RPBE predicts that the (111) face of YOs2B2 (space group Fddd, #70) (remark: on (111), nearest to B and Os) has a DFT-RPBE N2 dissociation barrier starting from the gas-phase molecule of 0.37 eV, a RPBE activation energy for N2* dissociation of 1.44 eV, a transition-state energy E_TS for dissociative adsorption of N2 with the RPBE functional of 0.37 eV and a final-state energy E_FS for N2 dissociation (adjacent fragments, RPBE) of -0.95 eV.